Co2ZrSi2 (space group No. 139), at 10 GPa by PET-OMAD-S (machine-learned potential) → lowest optical phonon at the zone centre (negative if imaginary) 190.7 cm⁻¹, mean linear thermal expansion coefficient at 300 K 6.593 10⁻⁶/K, mean Grüneisen parameter at 300 K 1.645, heat capacity at constant pressure at 300 K 104.35 J/(mol K), entropy at 298.15 K 105.15 J/(mol K)